| Crystal | System | Method | n-type Seebeck coefficient S (n = 10²¹ cm⁻³, T = 600 K, τ⁻¹ ∝ DOS) [μV K⁻¹] | Seebeck coefficient at 600 K and a hole concentration of 10²¹ cm⁻³ with a scattering rate proportional to the density of states [μV K⁻¹] |
|---|---|---|---|---|
| orthorhombic FeS₂ | temperature: 600, bands: hse06, doping: 21 | Boltzmann transport with scattering in proportion to the density of states (r2SCAN's bands fitted to HSE06's, with spin-orbit coupling) | -48 | 11 |